Compound	Space group	Method	Result
MgY2O4	Cmce	DD-PBE0	calculated minimum vertical band gap 6.469 eV
Sc2VMoC4	P-6m2, #187	DFT (r2SCAN)	theoretical density 5.44 g/cc; signed distance to the hull of all other phases (positive above) -29 meV per atom; atomization energy per atom 6.69 eV atom⁻¹; N(EF) 0.26 per eV per atom